WMo2S4 [C2/m]; r2SCAN+rVV10; net moment: 0.00 μB/formula unit
hexagonal Na3P [P6_3/mmc]; r2SCANh; magnetic moment: 0.00 μB/formula unit
GdU4N4S5 [I4/mmm]; r²SCAN; magnetic moment: 2.11 μB per formula unit
AuRhTe4 [C2/m]; r2SCAN+rVV10; net moment per formula unit: 0.00 μB
PbNb2O6 [R3m]; r²SCAN; magnetic moment: 0.00 μB per formula unit
Ag5SiO4 [Pnnm]; HSE06; net moment: 0.00 μB per formula unit
Ca7Pt3 [P6_3mc]; LDA; net moment: 0.00 μB/formula unit
Fe3Ni5 [R3m]; N12 (remark: another spin order may be lower); magnetic moment per formula unit: 10.08 μB
Co3Ni2Ge3B [P6_3/mcm]; r²SCAN; total spin moment: 0.00 μB per formula unit
BaB5O7N [Pna2_1]; r²SCAN; net moment: 0.00 μB per formula unit
Cs14Cu11O13 [P1]; r²SCAN (remark: the magnetic order is undecided); magnetic moment: 1.00 μB/formula unit
PbBiReO7 [P-3]; r2SCAN+rVV10; total spin moment: 0.00 μB/formula unit
Ag8MnO6 [R-3]; PBE+U (remark: another spin order may be lower); net magnetic moment: 2.33 μB/formula unit
CaLaNiTaO6 [Pc]; r2SCAN+U; net magnetic moment: 0.00 μB/formula unit
Cs2MgAu4 [Pnma]; r²SCAN; total magnetic moment: 0.00 μB per formula unit
NpRu2 [Fd-3m]; SOGGA11; net moment per formula unit: 2.53 μB